Cu2NiSi (10-12) surface in No. 164, no spin by r²SCAN => E_vac − E_F 4.49 eV
CsNaO8Tc2 in No. 166 by r2SCAN shifted to the HSE06 gap => lowest photon energy with direct absorption coefficient α_dir ≥ 1 μm⁻¹ 5.00 eV, calculated onset energy in excess of the band gap E_g 0.03 eV, lowest photon energy with direct absorption coefficient α_dir ≥ 10 μm⁻¹ 5.03 eV, coefficient of direct absorption for 589 nm light 0.00 per μm, ideal PCE at 0.5 μm absorber thickness (direct transitions only) 0.0 %
CsHgI6In in No. 149 by r²SCAN => E_f -0.92 eV per atom
In3Ru in No. 136 by r²SCAN => E_f -0.24 eV per atom
TaB2(0001)/La2O2Se(0001) stack by r2SCAN+rVV10 => shortest nearest-neighbor distance across the interface 2.01 Å, interface dipole (ID) 2.34 eV
Ga2O3 in No. 194 by r²SCAN => rms displacement of Ga along c at 298 K 0.076 Å, rms displacement of Ga perpendicular to c at 298 K 0.061 Å, rms displacement of O along c at 298 K 0.072 Å, rms displacement of O perpendicular to c at 298 K 0.070 Å
AgGaSe2 in No. 115, +2.4% uniaxial strain along [110], other dimensions held by GW (G0W0 from r2SCAN) => calculated smallest direct gap 0.725 eV; vs lab value: unstrained AgGaSe2 (I-42d): band gap 1.83 eV (direct)
S2Sc4Sn in No. 63 by r²SCAN => partial DOS of Sc 3d states at E_F per eV and Sc atom 0.89, partial DOS of Sn 5s states at E_F per eV and Sn atom 0.010, partial DOS of Sn 5p states at E_F per eV and Sn atom 0.25, partial DOS of S 3p states at E_F per eV and S atom 0.044
AlAuZr2 in No. 139 by r²SCAN => volume 19.2 Å^3/atom
Fe2Sn in Pnma by r²SCAN => partial DOS of Fe 3d states at E_F per eV and Fe atom 0.86, partial DOS of Sn 5s states at E_F per eV and Sn atom 0.066, partial DOS of Sn 5p states at E_F per eV and Sn atom 0.28
Be(0001)/AlN(10-10) stack by r2SCAN+rVV10 (remark: this method failed a lab check: work of separation) => ideal work of separation (W_sep) 1.89 J/m2
Mg2SbO2(AsO4) in Cmcm by r²SCAN => strongest IR peak position 300 cm⁻¹, infrared intensity I_IR of the strongest IR-active phonon 1464 km/mol, total infrared intensity 6047 km/mol, largest ω_LO among the polar modes 989 cm⁻¹
Br6CrCs2Mg in No. 12 by r2SCAN+U+rVV10 => E_f -1.66 eV per atom
BeH2 in No. 136 by r²SCAN => electronic contribution to the dielectric constant from r2SCAN 5.55
C11H17NO3S in P-1 by r2SCAN + spin-orbit coupling => valence-band spin splitting 0.00 meV, spin-splitting parameter α of the valence band 0.00 eV Å, conduction band spin-splitting energy 0.00 meV, coefficient α of the linear-in-k spin splitting in the conduction band 0.00 eV Å
AlCa2S5Sc in No. 36 by r²SCAN => largest longitudinal component of the piezoelectric stress tensor in any direction 0.86 C/m2, maximum longitudinal piezoelectric coefficient d_33* 19.6 pC/N, maximum shear piezoelectric coefficient d 20.2 pC/N, hydrostatic d coefficient magnitude 12.8 pC/N, largest longitudinal open-circuit electric field per unit uniaxial stress 125 mV m/N, largest electromechanical coupling k_t² 7.9 %
AlHgInSe4 (110) surface in No. 82 by r2SCAN+rVV10 (remark: may be polar) => surface energy γ 0.63 J/m2
Ba3Ga2 in P63/m by r²SCAN => volume 39.7 Å^3/atom
Co5MnP in No. 123 by r²SCAN (remark: doubtful) => lowest q = 0 optical phonon frequency ν_opt (minus sign if imaginary) 56.17 cm⁻¹
amorphous Cu-Zr-P-Fe (23 at.% Zr, 22 at.% P and 21 at.% Fe, balance Cu) by r²SCAN (remark: a learned potential made the glass; this method failed its lab check) => lattice thermal conductivity κ_L at room temperature 0.60 W/(m·K)
BCuS2 in No. 4 by r2SCAN + spin-orbit coupling (remark: The undoped crystal's own electrons and holes change the coefficient by 10 μV/K or more up to 10¹⁸ per cm³ at 900 K, and the second set's often at heavier doping and lower temperature too. Those values hang on the gap, and on giving electrons and holes the same relaxation time. r2SCAN usually makes a gap too narrow. HSE06 gives these bands a gap of 1.96 eV) => undoped Seebeck coefficient at 600 K -377 μV K⁻¹, undoped Seebeck coefficient at 900 K -262 μV K⁻¹
Ag2Br8TeTl in No. 10 by r2SCAN+rVV10 => volume-normalized absorption cross section of a small nanosphere in water (400–700 nm) 13 μm²/μm³, volume-normalized absorption cross section of a small nanosphere in water (700–1350 nm) 4.9 μm²/μm³
AuF6Ir in No. 2 by r2SCAN+rVV10 => closest Ir–F contact distance 1.90 Å, closest Au–F contact distance 2.15 Å
RaTe in No. 63 by r²SCAN => net spin moment 0.00 μB/atom
N2Zn3 in No. 194 by r²SCAN => ρ 6.397 g/cm³, mean nearest-neighbor separation 2.020 Å, unit-cell edge length a 3.366 Å, unit-cell edge length c 11.86 Å, avg. 1NN shell distance (Zn site) 2.076 Å; vs lab value: N2Zn3 (cubic, Ia-3): density 6.4 g/cm³ (calculated from crystal structure)
Cu3In2O16P4 in No. 14 by r²SCAN => isochoric specific heat capacity (298 K) 0.522 kJ/(kg K)
Bi6O20P4Sr in No. 2, N-for-O substitution, site 2i at 0.32 0.91 0.9 by r2SCAN with HSE06 band edges (remark: further charges may be stable) => FWHM at room temperature of the luminescence from electron capture by a centre of charge 0 0.64 eV
BaP3PaZn in No. 11 by r2SCAN+rVV10 => electron density-of-states effective mass 0.75 m0, electron effective density of states (Nc) at room temperature 1.6e+19 cm⁻³, energy separation to the next conduction band 0.12 eV, hole mass 3.7 m0, effective hole mass for density of states calculations 4.0 m0, hole effective density of states (Nv) at room temperature 2e+20 cm⁻³
BiCu3Co4O12 in Im-3 by r2SCAN+U => bulk modulus B 243 GPa
PbAsO2Cl in P212121 by r²SCAN => conduction-band effective mass 1.60 m0
RbK2AlP2 in Ibam by r2SCAN+rVV10 => electron density-of-states effective mass 0.26 m0, electron effective density of states (Nc) at room temperature 3.3e+18 cm⁻³, energy separation to the next conduction band 1.02 eV, hole mass 1.0 m0, effective hole mass for density of states calculations 1.3 m0, hole effective density of states (Nv) at room temperature 3.8e+19 cm⁻³
CMnRu2Sc in No. 123 by r²SCAN => EFG tensor eigenvalue V_zz for C -0.40 ×10²¹ V/m², C-site field-gradient asymmetry parameter 0.00